DFT results

Task: estimate the r²SCAN result for Al2Ti2Sc (No. 127).
Answer: quadrupole coupling size (Ti) 30.4 MHz, highest NQR line (Ti) 6.48 MHz, field gradient Vzz (Al) 1.96 ×10²¹ V/m², field gradient's asymmetry (Al) 0.05, quadrupole coupling size (Al) 6.95 MHz and highest NQR line (Al) 2.08 MHz